Computed values

With DFT (r2SCAN), we obtain for tetragonal Y$_2$GaAlC in P4/mmm an electrons per atom (filled shells, Al 3p) of 1.8, an electrons per atom (filled shells, C 2p) of 3.6 and a band centre from the Fermi level (filled shells, C 2p) of -3.39 eV.
Calculations on Ti8Sn in I4/mmm with r2SCAN+SOC yield a density of states within about 0.4 eV of the Fermi level of 1.191 states/eV per atom.
Calculations on triclinic Co$_9$FeO$_{20}$ in P$\bar{1}$ with r2SCAN+U+rVV10 yield an elastic constant (C11) of 317 GPa, an elastic constant (C12) of 120 GPa, an elastic constant (C13) of 22.5 GPa, an elastic constant (C22) of 289 GPa, an elastic constant (C23) of 21.1 GPa and an elastic constant (C33) of 51.1 GPa.
With hybrid DFT (HSE06), we obtain for a random alloy of Mg0.75Zn0.25WO4 in P2/c a computed band gap with spin-orbit coupling of 4.72 eV, a computed least direct gap of 4.80 eV and a computed gap bowing of 0.18 eV.